r²SCAN run on Ag3Pd2Ca2 [C2/m] finished: elastic shear modulus = 23.1 GPa, Young's modulus (Y) = 62.4 GPa, Poisson ratio (ν) = 0.35, mass per unit volume = 7.06 g/cc, bulk modulus under hydrostatic loading = 70.6 GPa, universal elastic anisotropy index = 1.3
r2SCAN+U run on MnNi2GeO6 [R3], at 600 K finished: 50% quantile of the κL-weighted phonon frequency distribution for a 100 nm grain size = 117 1/cm, 90% quantile of the κL-weighted phonon frequency distribution for a 100 nm grain size = 258 1/cm
r2SCAN+rVV10 run on inverse perovskite Ba3PbO [Pm-3m] finished: photon-energy span of the hyperbolic band = 0.00 eV, CIE 1976 a,b chroma = 8, CIE 1976 lightness (L*) = 70.3, redness (a*) = -3, colour coordinate b* = 8, solar-weighted absorptance of a planar surface = 60 %
r²SCAN run on Bi2CdO4 [P42/mbc] finished: ΔEf = -1.24 eV per atom
r²SCAN run on Zn2Ra2FrF9 [R3m] finished: volume = 16.1 Å³/atom
HSE06+D3 run on BF3 [P63/m] finished: theoretical smallest direct gap = 10.65 eV, mass per unit volume = 1.92 g/cc, E_hull (compound itself excluded from the hull) = 9 meV atom⁻¹ [lab value: BF3 (phase not stated): density = 1.87 g/cm³ (143 K, solid, relative density)]
r²SCAN run on AlGaSb2 (110)–Tl interface finished: interface energy = 0.52 J/m²
r2SCAN with spin–orbit coupling run on V2CrRbO7 [P2/c] finished: magnetic polarization J (spin only) = 0.25 T
rev-vdW-DF2 run on SnTaS4 [C2/m], freestanding sheet, 3 layers finished: energy of cleavage = 0.39 J/m²
r²SCAN run on La3Cu2Zn2Si4 [Immm] finished: plasma energy = 3.26 eV, rms Fermi velocity ⟨v_F²⟩^(1/2) = 4.63 ×10⁵ m/s, electrical resistivity times electron MFP = 22.6 ×10⁻¹⁶ Ω m², smallest intraband plasma frequency = 2.55 eV, largest principal value of ωp = 3.74 eV, figure of merit ρλ along the optimal transport axis = 17.6 ×10⁻¹⁶ Ω m²
r2SCAN+rVV10 run on Pa2O2SeS2 [R-3m] finished: E_above_hull = 18 meV atom⁻¹, atomization energy per atom = 6.62 eV per atom, mass per unit volume = 7.78 g/cc, E_form (SOC) = -2.600 eV per atom
SevenNet-0 (machine-learned potential) run on Ca2HfO4 [I4/mmm] finished: volume = 14.5 Å³/atom
r²SCAN run on Hf2CoSi2 [C2/m], dilute Cd solute finished: solution energy of Cd = 1.63 eV, solution enthalpy ΔH_sol of Cd at the solid solubility limit = 1.63 eV, misfit volume of Cd = 8.9 Å3
HSE run on Fe2Sr3O6 [R-3c] finished: theoretical smallest direct gap = 2.54 eV
r2SCAN+rVV10 run on SnY4Te3 [I4/mmm] (remark: metallic, and in good metals electrons carry most of the heat) finished: bulk/shear modulus ratio = 1.74, longitudinal sound velocity = 4.34 km/s, S-wave velocity VS = 2.47 km/s, average speed of sound = 2.75 km/s, Debye temperature θD = 266 K, minimum lattice thermal conductivity = 0.54 W m⁻¹ K⁻¹
r2SCAN+rVV10 run on AuTlCl4 [C2/c] finished: mean Tl on-site force constant = 21 N/m, mean Au on-site force constant = 306 N/m, mean Cl on-site force constant = 93 N/m
r²SCAN run on fcc TbH3 finished: Tb 5d projected DOS at the Fermi level (states/eV per Tb atom) = 0.22, H 1s projected DOS at the Fermi level (states/eV per H atom) = 0.007
r2SCAN+rVV10 run on Pb2HgO2Br2 [C2/m] finished: number of electrons in occupied 6s states per Pb atom = 1.9, VBM-referenced center of mass of the occupied Pb 6s partial DOS = -6.18 eV, number of electrons in occupied 6p states per Pb atom = 1.0, VBM-referenced center of mass of the occupied Pb 6p partial DOS = -2.93 eV, number of electrons in occupied 5d states per Hg atom = 9.8, VBM-referenced center of mass of the occupied Hg 5d partial DOS = -6.04 eV
r²SCAN run on Cu2Pd3Ba [P6/mmm] finished: main component Vzz of the EFG tensor at Ba = 8.73 ×10²¹ V/m², barium electric field gradient (EFG) asymmetry parameter = 0.00, absolute value of eQV_zz/h at the barium nucleus = 49.8 MHz, highest pure quadrupole resonance frequency of barium = 24.9 MHz, main component Vzz of the EFG tensor at Pd = -10.7 ×10²¹ V/m², palladium electric field gradient (EFG) asymmetry parameter = 0.36
r²SCAN run on PtIr4OsTa3Y3Sb6 [Pmm2] finished: volume = 21.6 Å³/atom
GGA-PBEsol run on LaBaSb [I4/mmm], neutral hydrogen at an interstitial site (H_{i}), 30-atom cell finished: electronic density of states near the Fermi level (within about 0.4 eV) = 1.064 states/eV per atom
r2SCAN+rVV10 run on C14H16MnN2O6 [P21/c] finished: magnetic moment at the Mn site = 4.20 μB
r²SCAN run on LaPd4Al6 [P-6m2] finished: CIELAB lightness = 81, redness (a*) = 0.00, yellowness (b*) = 10, CIELAB chroma C* = 10
HSE run on alpha-NaFeO2-type HfSrN2 [R-3m] finished: theoretical smallest direct gap = 1.83 eV, theoretical band gap including spin-orbit coupling = 1.12 eV
r²SCAN run on Ga2TiHf [P4/mmm] finished: average Bader charge of Hf = 0.95 e, average Bader charge of Ti = 0.95 e, average Bader charge of Ga = -0.95 e
GGA-PBEsol run on Al5Mn2Sc [I4/mmm] finished: lattice parameter a = 3.923 Å, lattice constant c = 15.46 Å, mass per unit volume = 4.045 g/cc, average nearest-neighbour interatomic distance = 2.584 Å
r²SCAN run on (011)-oriented epsilon-Cu3Sb surface [Pmmn], outermost layer Sb, subsurface Cu finished: work function φ = 4.77 eV
r²SCAN run on Pd9Ta2Mg [P4/mmm] finished: Ta–Pd nearest-neighbor distance = 2.67 Å, Pd–Pd nearest-neighbor distance = 2.74 Å, Mg–Pd nearest-neighbor distance = 2.78 Å
r²SCAN run on GeSiCSn [Pmm2], (100) surface, 12.6 Å film finished: average nearest-neighbour interatomic distance = 2.176 Å, slab thickness d between the centres of the outermost atoms = 12.00 Å, shortest nearest-neighbor distance = 1.864 Å
r²SCAN run on GaCaBa [P4/nmm] finished: average Bader charge of Ba = 1.06 e, average Bader charge of Ca = 1.21 e, average Bader charge of Ga = -2.26 e
r2SCAN with spin–orbit coupling run on Sr2La2MgTi3O12 [P1], holes finished: absolute Seebeck coefficient S(T = 600 K) at doping level N = 1e+18 cm⁻³ = 762 uV/K, absolute Seebeck coefficient S(T = 600 K) at doping level N = 1e+19 cm⁻³ = 564 uV/K, absolute Seebeck coefficient S(T = 600 K) at doping level N = 1e+20 cm⁻³ = 367 uV/K, absolute Seebeck coefficient S(T = 600 K) at doping level N = 1e+21 cm⁻³ = 185 uV/K
r2SCAN+rVV10 run on Ba4AsS2 [Cmcm] finished: second-order elastic constant C44 = 11.6 GPa, second-order elastic constant C55 = 19.8 GPa, second-order elastic constant C66 = 29.1 GPa